{"compound": "Al3Ga2Mg2", "space_group": "C2/m, no. 12", "method": "r2SCAN", "energy above hull [meV/atom]": 47, "cohesive energy [eV/atom]": 2.89, "states at Fermi level [per eV per atom]": 0.26, "unenhanced Sommerfeld coefficient [mJ/(mol K²)]": 4.27, "density [g/cm³]": 3.51}
{"compound": "C2Hf4PS", "space_group": "P-6m2, no. 187", "method": "r2SCAN", "energy above hull [meV/atom]": 22, "cohesive energy [eV/atom]": 7.24, "states at Fermi level [per eV per atom]": 0.33, "unenhanced Sommerfeld coefficient [mJ/(mol K²)]": 6.16, "density [g/cm³]": 11.08, "formation energy with spin-orbit coupling [eV/atom]": -1.357}